DFT results

iron cobalt silicide (Fe3Co4Si) (Im-3m) by r2SCAN meta-GGA => net magnetic moment 1.95 μB/atom
bismuth copper tin selenide (BiCuSn3Se5) (P3m1) by r2SCAN meta-GGA => net magnetic moment 0.00 μB/atom
ErBiV2W2O12 (P21) by r²SCAN+U (remark: 4f moments left out) => net magnetic moment 0.22 μB/atom
Er2Mg3Ru intermetallic (P4/mmm) by r²SCAN+rVV10 (remark: 4f moments left out) => net magnetic moment 0.00 μB/atom
hexagonal copper(II) sulfide by vdW-DF2 => net magnetic moment 0.00 μB/atom
FeCo4 (R-3m), (0001) surface, 4.0 Å film by optB88-vdW => net magnetic moment 1.97 μB/atom
MnS2Se4Ta2 (P3m1), opposite spins on successive (10-10) layers by rev-vdW-DF2 => net magnetic moment 0.00 μB/atom
BaSbTe4Zn (Pnnm) by r²SCAN+rVV10 => net magnetic moment 0.00 μB/atom
NiSO4·H2O (C2/c) by r2SCAN meta-GGA (remark: in its own antiferromagnetic order) => net magnetic moment 0.00 μB/atom
VAg3 (Pm-3m) by MS1 => net magnetic moment 0.82 μB/atom
cesium mercury cadmium fluoride (Cs2HgCdF6) (Fm-3m) by DFT (PBEsol) => net magnetic moment 0.00 μB/atom
Sr3(AsO4)2 (R-3m) by r²SCAN+rVV10 => net magnetic moment 0.00 μB/atom
Ni9AlSn2 intermetallic (I4/mmm), I4/mmm atomic arrangement with 56% mixed pairs by r2SCAN meta-GGA => net magnetic moment 0.11 μB/atom
Ba8In2Bi (C2/m) by r2SCAN meta-GGA => net magnetic moment 0.27 μB/atom
F2OSi (Ama2) by r2SCAN meta-GGA => net magnetic moment 0.00 μB/atom
GeMoO4 (I41md), (110) slab, 6.8-Å-thick slab by HSE06 hybrid DFT => net magnetic moment 0.00 μB/atom
rubidium vanadium telluride (RbVTe2) (C2/c) by r²SCAN+rVV10 => net magnetic moment 0.50 μB/atom
magnesium rhodium telluride (MgRhTe) (F-43m) by r²SCAN+rVV10 => net magnetic moment 0.00 μB/atom
tricopper silicide (Cu3Si) (P63/mmc) by r2SCAN meta-GGA => net magnetic moment 0.00 μB/atom
AgOsCl2F6 (Cmmm) by r²SCAN+rVV10 => net magnetic moment 0.30 μB/atom
AuCu3-type Pd3Y by optB86b-vdW => net magnetic moment 0.00 μB/atom
NiCuZnAl intermetallic (F-43m), constrained to the PdCuZnAl lattice by DFT (PBEsol) => net magnetic moment 0.00 μB/atom
pyrochlore Lu2O7V2 by HSE06 hybrid DFT => net magnetic moment 0.18 μB/atom; vs measured: saturation moment per atom = 0.169 μB (pyrochlore, 4.2 K)
Tl2Hg5Te8 (I-4m2) by r²SCAN+rVV10 => net magnetic moment 0.00 μB/atom
TiTaMg2 intermetallic (P4/mmm) by r²SCAN+rVV10 => net magnetic moment 0.27 μB/atom
AsNV2 (P63/mmc) by r2SCAN meta-GGA => net magnetic moment 0.00 μB/atom
FePd3Ag intermetallic (Cmcm) by HSE06 hybrid DFT => net magnetic moment 0.86 μB/atom
FGaPt2Se5 (Cmc21) by r²SCAN+rVV10 => net magnetic moment 0.00 μB/atom
VPd4Cu3 intermetallic (P4/mmm) by r2SCAN meta-GGA => net magnetic moment 0.00 μB/atom
rubidium iron molybdate (RbFeMo2O8) (P-3m1) by vdW-DF2 (remark: in its own antiferromagnetic order) => net magnetic moment 0.00 μB/atom
CsTl2CeF6 (P21/c) by r²SCAN+U => net magnetic moment 0.10 μB/atom
Y4Mg3Ga intermetallic (P4/mmm) by r2SCAN meta-GGA => net magnetic moment 0.10 μB/atom